We ran HSE06 + spin-orbit coupling on the Si0.46875Ge0.40625Sn0.125–Ge heterointerface grown on Ge(001) and found that its calculated second layer's gap is 0.716 eV.
When a fluorine-for-oxygen substitution (F_O) in potassium μ-oxo-bis(pentachlororuthenate(IV)) (I4/mmm) (μ_i fixed by the host's decomposition phases) is calculated with r²SCAN+rVV10 with HSE06 band edges, the formation energy with Fermi level in mid gap is -0.23 eV.
When BaCa2Cu2Ge2 (R-3m) is calculated with r2SCAN meta-GGA, the nearest neighbours (Cu–Ge) is 2.60 Å, the nearest neighbours (Ca–Ge) is 2.92 Å and the nearest neighbours (Ba–Cu) is 3.52 Å.
When Hf2Se3 (C2/c) is calculated with r2SCAN meta-GGA, the interband ε2 (0.5 eV) is 7.5, the interband ε2 (0.75 eV) is 4.7, the interband ε2 (1 eV) is 14, the interband ε2 (1.25 eV) is 17, the interband ε2 (1.5 eV) is 13 and the interband ε2 (2 eV) is 3.8.
We ran LDA (VWN) on CsLi2Sb (R-3m) and found that its mean electron mass is 0.20 electron masses.
When In2U3Se6 (C2/m) is calculated with r²SCAN+rVV10, the electrons per atom (filled shells, In 5s) is 1.9, the band centre from the Fermi level (filled shells, In 5s) is -3.64 eV, the electrons per atom (filled shells, In 5p) is 0.9, the electrons per atom (filled shells, U 6d) is 2.2, the electrons per atom (filled shells, U 5f) is 3.0 and the band centre from the Fermi level (filled shells, U 5f) is -0.73 eV.
We ran r²SCAN with HSE06 band edges on a chlorine-for-oxygen substitution (Cl_O) in monoclinic wolframite scandium niobate (on the 4g position, fractional coordinates 0.24, 0.11, 0.59) and found that its emission width at 300 K (hole capture at charge 0) is 0.62 eV.
We ran r2SCAN meta-GGA on CdPt(PO4)2 (C2/m) and found that its electron density of states mass is 6.8 m_e, its effective density of conduction states at 300 K is 4.4e+20 per cm³, its distance to the next conduction band is 0.64 eV, its hole mass is 3.7 m_e, its hole density of states mass is 4.9 m_e and its effective density of valence states at 300 K is 2.7e+20 per cm³.
When a zirconium-on-barium antisite defect (Zr_Ba) in Ruddlesden-Popper Ba2ZrO4 (defect formation energy minimized over growth conditions) is calculated with r²SCAN with HSE06 band edges (remark: further charges may be stable), the formation energy with Fermi level in mid gap is -0.26 eV.
When InAl5AsSb5 (P3m1) (at 6 GPa) is calculated with DFT (PBEsol), the lowest optical phonon at the zone centre (negative if imaginary) is 26.29 cm⁻¹.
We ran r2SCAN meta-GGA on 1T-chromium ditelluride (P-3m1) and found that its energy of formation is -0.4 eV per atom.
We ran r2SCAN meta-GGA on La2ScZrP4 (P2/m) and found that its bulk modulus is 96 GPa.